Within r²SCAN, CuGeO₃ (Pbam) is found to have a volume of the conventional unit cell of 481.2 Å³, a number of atoms in the cell of 40 and a volume per atom of 12.03 Å³.
Within rev-vdW-DF2, Ge₂ZnO₂Cl₂ (C2/m) is found to have a volume of the conventional unit cell of 245.8 Å³ and a number of formula units Z of 2.
V₃IrO₉ (P6₃/mmc) was studied in r2SCAN+U, where its volume of the conventional unit cell equals 511.7 Å³ and its number of atoms in the cell equals 26.
Within r²SCAN, LiFePt2 (Cmmm) is found to have a volume of the conventional unit cell (Z = 2) of 107.6 Å³.
Within r²SCAN, CoGdH₃ (Cmcm) is found to have a volume of the conventional unit cell of 193.0 Å³ and a number of atoms in the cell of 20.
Within r²SCAN, Cd2HfSnO6 (P21/c) is found to have a volume of the conventional unit cell (20 atoms) of 245.8 Å³.
Ag7Cu3 (P4/mmm) was studied in PBEsol, where its volume of the conventional unit cell (Z = 1) equals 150.7 Å³ and its volume per atom equals 15.07 Å³.
Within r²SCAN, Ti3Nb2Al (P-3m1) is found to have a volume of the conventional unit cell of 102.5 Å³, a number of atoms in the cell of 6 and a volume per atom of 17.09 Å³.
Au₃Ni₅ (Cmmm) was studied in EAM (force field), where its volume of the conventional unit cell (16 atoms) equals 212.5 Å³ and its volume per atom equals 13.28 Å³.
NbLi₃O₄ (P2/c) was studied in r²SCAN, where its volume of the conventional unit cell (16 atoms) equals 147.9 Å³ and its volume per atom equals 9.245 Å³.
SnTiBa₂O₆ (P4/mmm) was studied in PBEsol, where its volume of the conventional unit cell (Z = 1) equals 134.0 Å³.
VNbO₅ (Pmn2₁) was studied in r2SCAN+D3(BJ), where its volume of the conventional unit cell (14 atoms) equals 182.1 Å³.